Simulation summary

Task: estimate the derived from perturbation theory for the dielectric response (r²SCAN) result for PdScP (space group F-43m).
Answer: maximum refractive index n over all polarization directions 3.84 and average Born effective charge of Pd -2.00 e

Task: estimate the DFT (r2SCAN) result for KPO3 (space group Pbcm).
Answer: D_calc 2.81 g/cm^3 and atomization energy per atom 4.98 eV/atom
Experiment gives KPO3 (phase not stated) a density of 2.393 g/cm³.

Q: What does r²SCAN+D4 give for ScOI (space group Pmmn)?
A: The D_calc is 4.48 g/cm^3 and the energy above the convex hull of competing phases is 23 meV per atom.

Task: estimate the DFT-PBE result for Co3PaB2 (space group P6/mmm).
Answer: formation enthalpy -0.5 eV/atom

Q: What does anisotropic Eliashberg theory in PBEsol give for Cu2Ca3N3 (space group I4/mmm)?
A: The superconducting critical temperature Tc (anisotropic Migdal–Eliashberg) is 0.0 K.

Q: What does DFT-PBEsol give for LaBi3O4S2 (space group Pm)?
A: The calculated smallest direct band-gap energy Eg,dir is 1.57 eV.

Q: What does DFT-PBE give for ReCr3 (space group Pm-3n)?
A: The bulk modulus K is 277 GPa.

Task: estimate the DFT (r2SCAN) result for YF3 (space group R-3c).
Answer: formation enthalpy -4.4 eV/atom
Measurements on YF3 (Pnma) find a formation enthalpy of -1718.4 kJ/mol (298 K).